| crystal | space group | method | density [g/cm³] | energy above competing phases [meV/atom] |
|---|---|---|---|---|
| Ag2CdGeSe4 | I-4 | r²SCAN | 5.61 | -1 |